According to GGA-PBEsol, PbSe$_3$Sn$_2$ (space group P$\bar{3}$m1) has an incompressibility of 55 GPa.
At the GGA-PBEsol level, C$_2$SSnTa$_4$ (space group P$\bar{6}$m2) shows a density of states within about 0.2 eV of the Fermi energy of 0.377 states/eV per atom.
At the r²SCAN level, Mg2TiRh3 (space group Cmmm) shows a real part of the dielectric function at 633 nm of 1.3 and an imaginary part of the dielectric function at 633 nm of 17.
At the BLYP level, a (001)-oriented surface of BiLaO$_4$ (space group C2/c) (8.3 Å thick film) shows a surface electron affinity χ of 4.58 eV.
According to HSE, C$_{32}$H$_{26}$N$_2$O$_{12}$ (space group P$\bar{1}$) has a theoretical minimum direct energy gap of 1.64 eV and a theoretical band gap with SOC of 1.64 eV.
According to HSE06 + SOC, hole-type charge carriers in farringtonite Mg$_3$O$_8$P$_2$ (space group P2$_1$/c) (remark: The holes are so heavy that they may hop rather than move in bands, which the calculation assumes) has a thermopower S with 1e+18 carriers/cm³ at 900 K of 861 uV/K, a thermopower S with 1e+19 carriers/cm³ at 900 K of 663 uV/K, a thermopower S with 1e+20 carriers/cm³ at 900 K of 464 uV/K and a thermopower S with 1e+21 carriers/cm³ at 900 K of 265 uV/K.
At the r²SCAN level, Mn$_5$V$_4$W (space group P4/mmm) (remark: metallic, and in good metals electrons carry most of the heat) shows a ratio of bulk to shear moduli (K/G) of 1.31, a speed of longitudinal sound waves of 5.05 km s⁻¹, a transverse sound velocity of 3.10 km s⁻¹, a Debye velocity of 3.42 km s⁻¹, a Debye temperature T$_D$ of 431 K and a minimum phonon thermal conductivity of 1.1 W/m-K.
At the r²SCAN+rVV10 level, AgAsCsNa (space group P2$_1$/m) shows a m$_e$* (DOS) of 0.44 m_e, an electron effective density of states (Nc) at 300 K of 7.3e+18 per cm³, an energy difference between the first and second conduction bands of 0.09 eV, a hole effective mass m$_p$* of 2.0 m_e, a hole density-of-states effective mass of 2.9 m_e and an effective valence band density of states (300 K) of 1.2e+20 per cm³.
At the HSEsol level, C$_2$Nb$_4$SnZn (space group P$\bar{6}$m2) shows a theoretical band-gap energy of 0.00 eV.
At the GGA-PBEsol level, Cu$_2$In$_4$Ni (space group R$\bar{3}$m) (+2% (0001) biaxial strain) shows a cell volume per atom of 19.2 Å³/atom.
At the HSE level, CuNiPdO4 (space group Imma) shows a maximum magnitude of the atomic-sphere moment μ(Ni) of 1.65 μB and a maximum magnitude of the atomic-sphere moment μ(Cu) of 0.70 μB.
At the r²SCAN+rVV10 level, Sn2SbAs3 (space group P-3m1) shows a magnetic moment of 0.00 Bohr magnetons per atom.